Simulation summary

Within HSE06, AmTlBr3 (No. 63) is found to have a computed band gap E_g of 1.6 eV. Ca2CdSb2 (Pnma) was studied in HSE06, where its computed band gap E_g equals 0.9 eV. orthorhombic beryllium silicon nitride (No. 33) was studied in PBE0, where its computed band gap E_g equals 7.2 eV. When ZrO2 (phase not stated) is measured, the band gap is 5.8 eV (indirect). Within HSE06, anatase-type zirconia is found to have a computed band gap E_g of 5.6 eV. Within WC, Si4GeSn3 (No. 156) (-1.6% biaxial strain in the (0001) plane) is found to have a computed band gap E_g of 0.0 eV. Zn4S2TeSe (No. 17) (2 + 2 superlattice) was studied in HSE06, where its computed band gap E_g equals 2.5 eV. AlZnAsS (No. 160) was studied in HSE06, where its computed band gap E_g equals 2.2 eV. BaYO4B (No. 38) was studied in HSE06, where its computed band gap E_g equals 5.4 eV.